First-principles data

When Ge35Se38Te27 glass is calculated with r2SCAN+rVV10 (remark: a learned potential made the glass), the density is 4.719 g/cm³, the Young's modulus is 19.153 GPa, the mean coordination is 2.723, the mean bond length is 2.502 Å and the formation energy is -0.089 eV/atom.
When In4N3P in Pm is calculated with r2SCAN, the density is 6.196 g/cm³, the mean distance to the nearest neighbour is 2.211 Å, the lattice constant a is 6.016 Å, the lattice constant b is 3.685 Å, the lattice constant c is 6.436 Å and the β of the conventional cell is 90.49 °.
When GaAuTe2 in I-42d is calculated with r2SCAN, the density is 7.213 g/cm³, the mean distance to the nearest neighbour is 2.675 Å, the lattice constant a is 6.256 Å, the lattice constant c is 12.28 Å and the mean distance from the Au site to its 4 nearest neighbours is 2.727 Å.
We ran r2SCAN on potassium fluoride in Amm2 and found that its density is 1.66 g/cm³ and its cohesive energy is 3.56 eV/atom. When KF (Fm-3m) is measured, the cohesive energy is 731 kJ/mol (heats of formation). When KF (carobbiite, Fm-3m) is measured, the density is 2.48 g/cm³.
When AlScCO in P63mc is calculated with r2SCAN, the density is 3.58 g/cm³, the energy above competing phases is -36 meV/atom and the cohesive energy is 6.45 eV/atom.
When TcSrO3 in Pnma is calculated with r2SCAN, the density is 6.27 g/cm³, the energy above competing phases is -61 meV/atom and the cohesive energy is 5.74 eV/atom.
When ordered Mg0.75Cd0.25S in P-4m2 is calculated with HSE06, the density is 2.785 g/cm³, the mean distance to the nearest neighbour is 2.465 Å, the lattice constant a is 4.050 Å, the lattice constant c is 11.40 Å and the mean distance from the S site to its 4 nearest neighbours is 2.476 Å.
When AgTa in P4/mmm is calculated with r2SCAN, the density is 13.88 g/cm³, the mean distance to the nearest neighbour is 2.825 Å, the lattice constant a is 2.825 Å, the lattice constant c is 4.329 Å and the mean distance from the Ag site to its 12 nearest neighbours is 2.905 Å.
When double perovskite RuNiY2O6 is calculated with r2SCAN+U, the density is 6.37 g/cm³.
When glassy Ta34Zr66 is calculated with r2SCAN (remark: a learned potential made the glass), the density is 9.354 g/cm³, the mean coordination is 12.368, the mean bond length is 3.136 Å and the formation energy is 0.171 eV/atom.
When SnSb12O20 in I23 is calculated with r2SCAN, the density is 6.28 g/cm³, the energy above competing phases is 109 meV/atom and the cohesive energy is 4.09 eV/atom.
We ran r2SCAN on Ir3BiBa2O12 in C2/m and found that its density is 8.23 g/cm³.
When Mg4Cu in P4/nbm is calculated with r2SCAN, the density is 2.55 g/cm³, the energy above competing phases is 118 meV/atom, the cohesive energy is 2.09 eV/atom and the states at Fermi level is 0.41 per eV per atom.
We ran r2SCAN on V4C3N in R-3m and found that its density is 5.98 g/cm³, its energy above competing phases is 122 meV/atom, its cohesive energy is 6.46 eV/atom and its states at Fermi level is 0.50 per eV per atom.
When LiZrTiTaC2S2 in R3m (no spin) is calculated with r2SCAN, the density is 6.34 g/cm³, the cohesive energy is 6.41 eV/atom and the states at Fermi level is 0.18 per eV per atom.
When WTiAg2O6 in P-1 (NM calculation) is calculated with r2SCAN, the density is 6.59 g/cm³ and the cohesive energy is 5.49 eV/atom.